Co$_3$AlB [Pm$\bar{3}$m, cubic] by PET-OMat-S (machine-learned potential) → unit cell volume (Z = 1) 53.25 Å³, volume per atom 10.65 Å³
LuNi4C4 [P42/n] by GGA-PBE → unit cell volume (Z = 2) 182.3 Å³
Zr$_4$AuCu [I422, tetragonal] by r²SCAN → unit cell volume 241.9 Å³, number of formula units Z 2
LaVON [P4/nmm, tetragonal] by r²SCAN → unit cell volume (8 atoms) 132.2 Å³